DFT results

Crystal & Space group & System & Method & Remark & Result \\
\hline
ordered KSe0.5S0.5 & P63mc & - & optPBE-vdW & - & longitudinal speed of sound in a polycrystal 3.561 km/s; transverse speed of sound in a polycrystal 2.046 km/s; elastic Debye temperature 212.2 K \\
amorphous SiBCaOxNy (Si:B:Ca = 66:27:7, O:N = 81:19) & - & - & r2SCAN+rVV10 & a learned potential made the glass & harmonic heat capacity (500 K) 1.01 J/(g K); harmonic heat capacity (600 K) 1.08 J/(g K) \\
ZrSn2S5Se & P3m1 & +1.6% biaxial strain in the (0001) plane, other dimensions held & HSE06+D3(BJ) & without LO-TO splitting & highest zone-center phonon 358 cm⁻¹ \\
Ta3Al2N & P4132 & - & r2SCAN & - & interband ε2 (3 eV) 16; interband ε2 (5 eV) 10 \\